First-principles data

## Cs3Rb2AuSbP (R3m, rhombohedral)
MS0 results
cell volume V (hexagonal axes, Z = 3): 971.5 Å³

## Zn3Al3SbAs2Se3 (Cm)
vdW-DF3-opt2 results
conventional cell volume (Z = 2): 577.1 Å³
volume per atom: 24.05 Å³

## B2NP (P-6m2, hexagonal)
rev-vdW-DF2 results
volume of the unit cell: 49.37 Å³
number of atoms in the cell: 4

## In5NP2As2 (R3m, rhombohedral)
r2SCAN+D3(BJ)-ATM results
unit cell volume (hexagonal axes): 732.0 Å³
number of atoms in the cell: 30

## BaSr7Pd2Au6 (Fmm2)
PBEsol results
conventional cell volume (64 atoms): 1814 Å³

## Pb2CdGeTe4 (R-3m, rhombohedral)
r2SCAN+rVV10 results
unit cell volume (hexagonal axes): 729.8 Å³
number of atoms in the cell: 24

## ScB3N4 (P3m1, trigonal)
PBEsol results
unit cell volume (8 atoms): 60.53 Å³
volume per atom: 7.567 Å³

## ordered Cd0.5Hg0.5Te (R3m, rhombohedral)
PET-MAD-S 1.6 (machine-learned potential) results
conventional cell volume (hexagonal axes): 848.7 Å³
number of atoms in the cell: 24

## SbB2O3F3 (Cm, monoclinic)
r2SCAN+rVV10 results
unit cell volume: 193.1 Å³
number of formula units Z: 2

## Zr4TlB7 (P-6m2, hexagonal)
r²SCAN results
unit cell volume (24 atoms): 287.8 Å³

## HoGeTe3 (R-3, rhombohedral)
r2SCAN+rVV10 results
cell volume V (hexagonal axes): 996.3 Å³
number of atoms in the cell: 30

## PdSnF6 (R-3m, rhombohedral)
PET-MAD-S 1.6 (machine-learned potential) results
conventional cell volume (hexagonal axes): 308.3 Å³
number of atoms in the cell: 24

## YHCl2 (P63/mmc, hexagonal)
r2SCAN+rVV10 results
cell volume V (8 atoms): 155.9 Å³
volume per atom: 19.49 Å³

## Sr2CaTi3O9 (P4/mmm, tetragonal)
r²SCAN results
unit cell volume (15 atoms): 176.4 Å³

## InGaAs2 (P3m1, trigonal)
PET-MAD-S 1.6 (machine-learned potential) results
volume of the unit cell: 102.6 Å³
number of formula units Z: 1
volume per atom: 25.66 Å³

## NaTe (Pbam, orthorhombic)
SG4 results
conventional cell volume (8 atoms): 219.7 Å³
volume per atom: 27.46 Å³